{"compound": "WN", "space_group": "Pm-3m", "method": "r2SCAN", "net magnetic moment μ [μ_B/atom]": 0.00}
{"compound": "WRh2Cu", "space_group": "I4/mmm", "method": "r2SCAN", "modulus of rigidity [GPa]": 114, "Young's modulus E [GPa]": 301, "Poisson ratio": 0.32, "density [g cm⁻³]": 13.8, "bulk modulus under hydrostatic loading [GPa]": 279, "elastic anisotropy index Aᵁ": 0.93}
{"compound": "Cs3CuCl5", "space_group": "Ibam", "method": "HSE06", "computed band gap [eV]": 2.29}
{"compound": "AgGa2Sn", "space_group": "C2/c", "method": "r2SCAN", "Fermi-level density of states g(E_F) in the presence of SOC [per eV per atom]": 0.34}
{"compound": "celestine (strontium sulfate)", "space_group": "Pnma", "system": "point defect Li(Sr), in the growth that favours it most", "method": "r2SCAN with HSE06 band edges", "remark": "further charges may be stable", "defect formation energy E^f for a mid-gap Fermi level [eV]": -0.79}
{"compound": "Tb3Ir2Ge3", "space_group": "Cmcm", "method": "r2SCAN", "remark": "metallic, and in good metals electrons carry most of the heat", "bulk modulus divided by modulus of rigidity": 2.07, "v_l [km s⁻¹]": 4.14, "transverse speed of sound [km s⁻¹]": 2.24, "Debye-averaged speed of sound [km s⁻¹]": 2.50, "Debye temperature T_D [K]": 274, "minimal lattice thermal conductivity (k_min) [W/(m K)]": 0.65}
{"compound": "2H-LiNbS2", "method": "HSE06 with spin–orbit coupling", "intrinsic electrical conductivity divided by the relaxation time at 600 K [×10¹⁸ per Ω m s]": 0.00012, "intrinsic electrical conductivity divided by the relaxation time at 900 K [×10¹⁸ per Ω m s]": 0.0088}
{"compound": "BaGeB2Se6", "space_group": "P1", "method": "r2SCAN", "electron DOS effective mass [m₀]": 3.2, "effective density of states for electrons at T = 300 K [cm^-3]": 1.4e+20, "energy separation to the next conduction band [eV]": 0.54, "hole eff. mass [m₀]": 1.3, "DOS effective mass m*_DOS (holes) [m₀]": 3.7, "effective valence band density of states (300 K) [cm^-3]": 1.8e+20}
{"compound": "C13H13F3O2", "space_group": "P-1", "method": "HSE06", "computed band gap [eV]": 4.96}
{"compound": "Cr2HfVN4", "space_group": "R3m", "system": "(11-20) surface, 7.6 Å film", "method": "PBEsol", "remark": "doubtful", "surface energy σ [J m⁻²]": 2.12}
{"compound": "TlGaPaCl6", "space_group": "P-31c", "method": "HSE06", "computed band gap [eV]": 3.39}
{"compound": "AgCuO2", "space_group": "P21/c", "method": "r2SCAN shifted to the HSE06 gap", "long-wavelength refractive index": 3.60, "ε_∞": 12.9, "real part of the complex refractive index at 589 nm": 3.59, "birefringence in the long-wavelength limit": 1.052, "birefringence at 589 nm": 0.795, "direct optical absorption onset E_onset at 1 μm⁻¹ [eV]": 1.37}
{"compound": "Ta2O5 (tantalum pentoxide)", "space_group": "C2/m", "method": "r2SCAN", "elastic tensor component C44 [GPa]": 65.4, "elastic tensor component C55 [GPa]": 61.9, "elastic tensor component C66 [GPa]": 21.0, "elastic tensor component C15 [GPa]": -5.2, "elastic tensor component C25 [GPa]": -5.1, "elastic tensor component C35 [GPa]": 17.0}
{"compound": "Au5Ag2(110)", "space_group": "C2/c", "system": "9.3 Å film", "method": "HISS", "remark": "doubtful: it includes the strain energy of another functional's geometry", "surface energy σ [J m⁻²]": 1.00}
{"compound": "Ba4Zn3Al", "space_group": "Pmm2", "system": "(011) surface, ending in 2 Ba over ZnAl", "method": "r2SCAN", "E_vac − E_F [eV]": 1.92}
{"compound": "La2O2Te (lanthanum oxytelluride)", "space_group": "I4/mmm", "system": "temperature: 300", "method": "r2SCAN", "largest principal value of the r2SCAN BTE lattice thermal conductivity tensor at 300 K [W/(m K)]": 9.59, "mean κ_lat at 300 K with no phonon–isotope scattering (r2SCAN phonon BTE) [W/(m K)]": 7.83, "r2SCAN BTE 4ph share of heat-carrying phonon scattering at T = 300 K [%]": 13.6, "Λ at κ_cum/κ_L = 0.5 (r2SCAN phonon BTE, 300 K) [nm]": 25.5, "κ_L along a at 300 K (BTE, r2SCAN) [W/(m K)]": 9.59, "lattice contribution to the thermal conductivity along b at 300 K (Boltzmann transport, r2SCAN meta-GGA) [W/(m K)]": 9.59}